Computed values

formula; symmetry; theory; first-step O2 uptake by mass [%]
CuKTe3; No. 11; r2SCAN+rVV10; 3.0